When rhombohedral thallium manganese indium sulfide TlMnIn4S8 (R3m) is calculated with r2SCAN, the E above hull is 71 meV atom⁻¹, the crystal binding energy relative to isolated atoms is 3.47 eV per atom, the DOS at the Fermi level is 0.17 per eV per atom, the γ_bare is 5.6 mJ/(mol K²), the mass density is 4.91 g/cc and the spin-orbit-corrected formation energy per atom is -0.709 eV per atom. When tetragonal Y-V-Pd compound YVPd6 (P4/mmm) is calculated with r2SCAN, the E above hull is 13 meV atom⁻¹, the crystal binding energy relative to isolated atoms is 4.74 eV per atom, the DOS at the Fermi level is 0.43 per eV per atom, the γ_bare is 8.16 mJ/(mol K²) and the mass density is 10.19 g/cc. We ran r²SCAN+rVV10 on rhombohedral Ca-Ni-Ga compound Ca2NiGa (R3m) and found that its E above hull is 48 meV atom⁻¹, its crystal binding energy relative to isolated atoms is 3.41 eV per atom, its DOS at the Fermi level is 0.79 per eV per atom, its γ_bare is 7.40 mJ/(mol K²) and its mass density is 3.23 g/cc. When orthorhombic Co-Ni-Rh compound Co5Ni6Rh (Cmmm) is calculated with r2SCAN, the E above hull is 12 meV atom⁻¹, the crystal binding energy relative to isolated atoms is 4.76 eV per atom, the DOS at the Fermi level is 0.68 per eV per atom, the γ_bare is 19.3 mJ/(mol K²) and the mass density is 9.46 g/cc. We ran r2SCAN on TiNi2Zn (P4/mmm) and found that its E above hull is 61 meV atom⁻¹, its crystal binding energy relative to isolated atoms is 4.21 eV per atom, its DOS at the Fermi level is 0.74 per eV per atom, its γ_bare is 7.00 mJ/(mol K²) and its mass density is 7.66 g/cc. When trigonal lithium vanadium bromide LiV2Br6 (P-31m) is calculated with r²SCAN+U+rVV10, the E above hull is 31 meV atom⁻¹, the DOS at the Fermi level is 0.57 per eV per atom, the γ_bare is 12.15 mJ/(mol K²) and the mass density is 4.38 g/cc. When orthorhombic Ba-Cu-Au compound Ba4Cu3Au (Pmm2) is calculated with r2SCAN, the E above hull is 50 meV atom⁻¹, the crystal binding energy relative to isolated atoms is 3.09 eV per atom, the DOS at the Fermi level is 0.71 per eV per atom, the γ_bare is 13.36 mJ/(mol K²), the mass density is 5.81 g/cc and the spin-orbit-corrected formation energy per atom is -0.185 eV per atom. When Tl2CdRuO6 (R3) is calculated with r2SCAN, the E above hull is 46 meV atom⁻¹, the crystal binding energy relative to isolated atoms is 3.84 eV per atom, the DOS at the Fermi level is 0.09 per eV per atom, the γ_bare is 2.1 mJ/(mol K²), the mass density is 9.10 g/cc and the spin-orbit-corrected formation energy per atom is -0.957 eV per atom. We ran r2SCAN on hexagonal yttrium scandium copper telluride Y3Sc3CuTe2 (P-62m) and found that its E above hull is 12 meV atom⁻¹, its crystal binding energy relative to isolated atoms is 4.41 eV per atom, its DOS at the Fermi level is 1.07 per eV per atom, its γ_bare is 22.59 mJ/(mol K²), its mass density is 5.41 g/cc and its spin-orbit-corrected formation energy per atom is -0.756 eV per atom. We ran r²SCAN+U on Ca3EuMn2O8 (P4mm) and found that its E above hull is 15 meV atom⁻¹, its DOS at the Fermi level is 0.41 per eV per atom, its γ_bare is 13.7 mJ/(mol K²) and its mass density is 5.06 g/cc. We ran r2SCAN on HfCo6Ga5 (Cmmm) and found that its E above hull is 22 meV atom⁻¹, its crystal binding energy relative to isolated atoms is 4.33 eV per atom, its DOS at the Fermi level is 0.28 per eV per atom, its γ_bare is 7.9 mJ/(mol K²), its mass density is 9.87 g/cc and its spin-orbit-corrected formation energy per atom is -0.259 eV per atom. When orthorhombic Hf-Co-Cu compound Hf8Co3Cu (C222) is calculated with r2SCAN, the E above hull is 74 meV atom⁻¹, the crystal binding energy relative to isolated atoms is 5.92 eV per atom, the DOS at the Fermi level is 0.78 per eV per atom, the γ_bare is 22.1 mJ/(mol K²), the mass density is 12.76 g/cc and the spin-orbit-corrected formation energy per atom is -0.179 eV per atom.